Crystal	Space group	Functional	Formation energy [eV/atom]	experimental value
caesium hexafluorogermanate	Fm-3m	PET-MAD-S 1.6+D3(BJ) (machine-learned potential)	-3.1	-
schreibersite (Fe2NiP)	-	PBE	-0.3	-
Mg2Mn3ReO8	C2/m	r2SCAN	-2.2	-
VPtAl	F-43m	PBE	-0.5	-
Mn5Fe2Se8	I-4m2	r²SCAN+rVV10	-0.7	-
Na2VSiO5	P4/nmm	r2SCAN	-2.6	-
Na5Li2Hg	P4/mmm	r2SCAN	-0.1	-
cobaltous oxide	P-3m1	r²SCAN+U	-1.2	CoO (Fm-3m): formation enthalpy -237.7 kJ/mol (298 K)
MnCoGa2	I4/mmm	r2SCAN	-0.2	-
NaBa2O	Cmme	HSE06	-1.4	-
dichromium pentafluoride	C2/m	r²SCAN+U	-2.8	-
MnCo2As	I-4	r2SCAN	-0.1	-
Ta3TeI7	P3m1	vdW-DF-cx	-0.5	-
KTlPb2S3	C2	r²SCAN+rVV10	-0.7	-
cubic argentous oxide	-	revPBE	-0.1	formation enthalpy -31 kJ/mol (cubic, 298 K)
Dy3PtAl3Si2	P-62m	PBE	-0.9	-
TlSrF5	P4/mmm	r2SCAN	-3.0	-
NaCaTa2O6	Amm2	r²SCAN+rVV10	-3.0	-
Th2Si	I4/mcm	r2SCAN	-0.6	-
Co2(PO4)Cl	I4_1/amd	r²SCAN+U+rVV10	-1.7	-
KOH·4H2O	P1	r²SCAN+rVV10	-1.2	-
CaSnF6	Fm-3m	PBEsol	-3.1	-
BaMg2Cd6	R-3m	r2SCAN	-0.2	-
TaNbAsBi	Imm2	PBE	-0.1	-
NaCl-type erbium monophosphide	-	r2SCAN	-1.9	-
LiPO3	Pbcn	HSE06	-2.4	LiPO3 (monoclinic, P2/c): formation enthalpy -1254.8 kJ/mol (298 K)
YZr3B8	P6/mmm	PBEsol	-1.0	-
copper indium ditelluride	I-42d	HSE06+D3	-0.3	formation enthalpy -107.1 kJ/mol
Li2SbTe5	P4/mmm	PBEsol	-0.3	-
CsAlPo2	I4/mcm	r²SCAN+rVV10	-0.8	-
WIr2	Pnma	LDA	-0.4	-
Ti4C3N	I4/mmm	r2SCAN	-1.3	-